Simulation summary

## WC-type molybdenum mononitride in P-6m2, dilute solid solution of copper
r²SCAN results
remark: it replaces Mo; with a chemical potential of 0.0 eV for the replaced atom
E_sol relative to the pure solute element: 0.56 eV

## CrSi2-type niobium digermanide, dilute solid solution of vanadium
r²SCAN results
remark: it replaces Nb; with a chemical potential of -0.99 eV for the replaced atom
E_sol relative to the pure solute element: -0.25 eV

## cubic niobium monocarbide, dilute Ca replacing Nb
r²SCAN results
remark: with a chemical potential of -1.29 eV for the replaced atom
E_sol relative to the pure solute element: 0.60 eV

## Pd₈Te in I4/mmm, dilute solid solution of silicon
r²SCAN results
remark: it replaces Te; with a chemical potential of -1.25 eV for the replaced atom
E_sol relative to the pure solute element: -1.76 eV

## ScGe₂ (scandium digermanide) in Cmcm, dilute B replacing Ge
r²SCAN results
remark: with a chemical potential of 0.0 eV for the replaced atom
E_sol relative to the pure solute element: 1.29 eV

## Co₃NiSi₈ in Pm-3m, dilute solid solution of indium
r²SCAN results
remark: it replaces Si; with a chemical potential of -0.3 eV for the replaced atom
E_sol relative to the pure solute element: 1.69 eV